crystal, space group, theory, result
Pt2Li3, I4/mmm, DFT-PBEsol, conventional cell volume 142.4 Å³; number of atoms in the cell 10
tetragonal Co3Pt, #123, DFT-r2SCAN, conventional cell volume 48.60 Å³; number of formula units Z 1
trigonal Au3Ag2, #164, DFT-PBEsol, conventional cell volume 95.60 Å³; number of atoms in the cell 5; volume per atom 19.12 Å³
NiRuRh, C2/m, DFT-r2SCAN, conventional cell volume (Z = 4) 151.4 Å³
SnSb2Te4, R-3m, rev-vdW-DF2, "conventional cell volume (hexagonal axes, Z = 3) 684.5 Å³; volume per atom 32.60 Å³"
NbMo, Pm-3m, MS2, conventional cell volume 32.97 Å³; number of formula units Z 1
rhombohedral KRbSn2O3, #166, DFT (LDA), "conventional cell volume (hexagonal axes, Z = 3) 433.4 Å³"
zinc-blende SiGe, -, TPSS, conventional cell volume 174.8 Å³; number of formula units Z 4
orthorhombic In4NSb3, #25, HSEsol, conventional cell volume 223.8 Å³; number of formula units Z 1; volume per atom 27.98 Å³
tetragonal Hf2Co2Ag, #127, DFT-HSE06, conventional cell volume 159.0 Å³; number of atoms in the cell 10
monoclinic TlBiGeS4, #14, r²SCAN+rVV10, conventional cell volume (Z = 4) 713.2 Å³
Sr24Ca7MnO32, R3m, PBE0, conventional cell volume (hexagonal axes) 3145 Å³; number of atoms in the cell 192
monoclinic LiCdI3, #12, r²SCAN+D3(BJ), conventional cell volume 736.3 Å³; number of formula units Z 4
tetragonal Zr2Ni2AlSb, #122, DFT-r2SCAN, conventional cell volume 437.0 Å³; number of formula units Z 4
orthorhombic Nb2O5 (niobium pentoxide), #59, DFT-PBEsol, conventional cell volume (Z = 2) 194.7 Å³
CeCuPb, P63/mmc, DFT-HSE06, conventional cell volume (Z = 2) 151.6 Å³
tetragonal LaZn2P2, #139, HSEsol, conventional cell volume (Z = 2) 182.6 Å³
rutile tin dioxide, #136, PET-MAD-S 1.6 (machine-learned potential), conventional cell volume 72.50 Å³; number of atoms in the cell 6
Rb2AgLuI6, Fm-3m, DFT-HSE06, conventional cell volume (Z = 4) 1732 Å³
tetragonal HgTa2O6, #136, DFT-r2SCAN, conventional cell volume 229.3 Å³; number of formula units Z 2
Pb2Sn2Se2STe, Pmmm, MACE-MPA-0 (machine-learned potential), conventional cell volume (8 atoms) 237.2 Å³
cubic silicon diarsenide, -, revTPSS, conventional cell volume 217.1 Å³; number of atoms in the cell 12; volume per atom 18.09 Å³
Mg2SiSe4, Fd-3m, DFT-PBEsol, conventional cell volume 1230 Å³; number of formula units Z 8; volume per atom 21.97 Å³
tetragonal Y2AgO4, #139, MACE-MPA-0 (machine-learned potential), conventional cell volume 191.5 Å³; number of formula units Z 2
monoclinic Sn2Nb2O7, #12, DFT-HSE06, conventional cell volume (22 atoms) 318.3 Å³; volume per atom 14.47 Å³
tetragonal Mn2RhO6, #136, r²SCAN+U, conventional cell volume (Z = 2) 173.3 Å³
Ba2ZnBi2, Ibam, MACE-MPA-0 (machine-learned potential), conventional cell volume 771.9 Å³; number of formula units Z 4
tetragonal Sr2CoAuP, #123, DFT-r2SCAN, conventional cell volume (5 atoms) 136.2 Å³; volume per atom 27.23 Å³
monoclinic PdPtNi2Te8, #12, vdW-DF3-opt1, conventional cell volume (Z = 2) 562.3 Å³; volume per atom 23.43 Å³
orthorhombic LaAl, #63, PBE0, conventional cell volume (16 atoms) 425.0 Å³
trigonal Au3Mg2, #164, CHGNet 0.3.0 (machine-learned potential), conventional cell volume (Z = 1) 102.6 Å³
V7Si, I4/mmm, DFT-r2SCAN, conventional cell volume (Z = 2) 209.8 Å³